Within r2SCAN, VNi9Sb2 [P4/mmm] is found to have a shear modulus of elasticity of 81.7 GPa, a Young's modulus E of 215 GPa, a Poisson ratio of 0.32, a mass per unit volume of 9.46 g cm⁻³, a bulk modulus −V(∂P/∂V) of 197 GPa and a universal anisotropy index A^U of 0.19.
Within r²SCAN+rVV10, CsRbK2OI2 [I4mm] is found to have a shear modulus of elasticity of 5.2 GPa, a Young's modulus E of 14.1 GPa, a Poisson ratio of 0.35, a mass per unit volume of 3.58 g cm⁻³, a bulk modulus −V(∂P/∂V) of 15.7 GPa and a universal anisotropy index A^U of 13.
MnVO4 [C2/c] was studied in r2SCAN, where its shear modulus of elasticity equals 50 GPa and its Young's modulus E equals 123 GPa.
La2ScRhO6 [P2_1/c] was studied in r2SCAN, where its shear modulus of elasticity equals 75.2 GPa, its Young's modulus E equals 198 GPa, its Poisson ratio equals 0.32, its mass per unit volume equals 6.76 g cm⁻³, its bulk modulus −V(∂P/∂V) equals 179 GPa and its universal anisotropy index A^U equals 0.57.